Computed values

| Compound | Space group | Functional | Result |
|---|---|---|---|
| BaRe2O8 (barium perrhenate) | Fddd | r2SCAN | volume of the unit cell 1439 Å³; number of atoms in the cell 88 |
| CrB-type strontium monogermanide | - | r2SCAN+SOC | unit-cell volume (Z = 4) 230.5 Å³ |